Computed values

Task: estimate the r2SCAN+rVV10 result for the ZrSe2(0001)/ε-GaSe(0001) interface.
Answer: ideal work of separation 0.30 J/m2, minimum atom–atom distance between film and substrate 3.84 angstrom and interfacial dipole 0.16 eV

Q: What does SOGGA give for MgPt4Zn3 (space group I4/mmm, #139) (+2.4% biaxial strain in the (100) plane)?
A: The volume is 14.4 Å^3/atom.

Q: What does r²SCAN give for Cu3Ga (space group P63/mmc, #194)?
A: The size of the Ga NMR quadrupolar coupling CQ is 1.83 MHz and the highest pure quadrupole resonance frequency of gallium is 0.915 MHz.

Q: What does Boltzmann equation in r2SCAN give for Cs4B6Bi5Sb6 (space group F23) (temperature: 300)?
A: The mean relative phonon linewidth at 300 K (r2SCAN) is 3.9 %.

Task: estimate the HSE result for CoIrAl2 (space group P4/mmm, #123) (4 + 4 superlattice).
Answer: net spin moment 0.16 μB per atom

Q: What does r2SCAN + spin-orbit coupling give for Bi2S3 (space group C2/m, #12) (remark: The undoped crystal's own electrons and holes change the coefficient by 10 μV/K or more up to 10¹⁹ per cm³ at 600 K and up to 10²⁰ at 900 K, and the second set's often at heavier doping and lower temperature too. Those values, of which some even have their sign reversed, hang on the gap, and on giving electrons and holes the same relaxation time. r2SCAN usually makes a gap too narrow. HSE06 gives these bands a gap of 0.62 eV)?
A: The lowest principal conductivity over scattering time at 300 K without doping is 0.00053 ×10¹⁸ per Ω m s, the lowest principal conductivity over scattering time at 600 K without doping is 0.064 ×10¹⁸ per Ω m s and the lowest principal conductivity over scattering time at 900 K without doping is 0.36 ×10¹⁸ per Ω m s.

Task: estimate the TASK result for Ga4Al6P2Sb3As5 (space group C2, #5).
Answer: harmonic mean of the directional hole effective masses 0.252 m0

Task: estimate the r²SCAN result for Ti8Al4C3O (space group P-3m1, #164).
Answer: reflectance at 450 nm 46 %, reflectance at 550 nm 48 %, reflectance at 633 nm 48 % and reflectance at 650 nm 48 %